Zr3Mo3Ge2Si (P-62m) by GGA-PBEsol => volume 16.8 Å³ per atom
Hf-Mn-Ni-Al compound HfMnNiAl5 (#107) by r²SCAN => reflectance (450 nm) 50 %, reflectance (550 nm) 54 %, reflectance (633 nm) 57 %, reflectance (650 nm) 57 %
Mn2FePtNi8 (Cm), +1.6% biaxial strain in the (100) plane by HISS => density of states within about 0.4 eV of the Fermi level 0.205 states/eV per atom, spin polarisation near the Fermi level -8.32 %, largest spin moment on one atom 4.061 μB
cesium sodium mercury arsenide Cs2Na2HgAs2 (#166) by LDA => elastic constant C11 28.35 GPa, elastic constant C12 11.88 GPa, elastic constant C13 15.10 GPa, elastic constant C33 38.12 GPa, elastic constant C44 0.48 GPa
potassium sodium molybdenum oxide K2NaMoO4 (#82) by r2SCAN+U => energy above hull 32 meV/atom, density 3.12 g/cm³
Cu-In compound CuIn (#12) by r²SCAN => volume 17.3 Å³ per atom
Ca6Si2O (#225) by HSE => lowest optical phonon at the zone centre (negative if imaginary) -67.16 cm⁻¹
ferric titanate (Fe2TiO5) (#63), temperature: 300 K by r2SCAN+U => lattice thermal conductivity within one 100 nm grain (a) 5.7 W/(m K), lattice thermal conductivity within one 100 nm grain (b) 4.5 W/(m K), lattice thermal conductivity within one 100 nm grain (c) 6.0 W/(m K)
β-(Al0.375Ga0.625)2O3/β-AlGaO3 heterostructure (substrate: β-Al1.5Ga0.5O3(001)) by a dielectric-dependent hybrid + spin-orbit coupling (remark: this method failed a lab check: barrier for holes) => hole barrier from the first layer into the second 0.0733 eV
cobalt iridium silicide CoIr3Si2 (#26) by r²SCAN => calculated band gap 0.00 eV
VMnMgP2O8F2 (#2), neutral vanadium interstitial, 30-atom supercell, referenced to the pure elements by WC (remark: doubtful: it includes the strain energy of another functional's geometry) => formation energy -1.11 eV
hafnium chromium boride HfCrB4 (#65) by r²SCAN => mean Bader charge (Hf) 1.89 e, mean Bader charge (Cr) 0.86 e, mean Bader charge (B) -0.69 e